DFT results

Crystal  Symmetry  Method  Result
Mn2PtNi  Pmmm  PET-OMat-S (machine-learned potential)  unit-cell volume 54.58 Å³; number of formula units Z 1
Ca2AgAuCu2Si4  C222  PET-OMat-S (machine-learned potential)  unit-cell volume (20 atoms) 356.5 Å³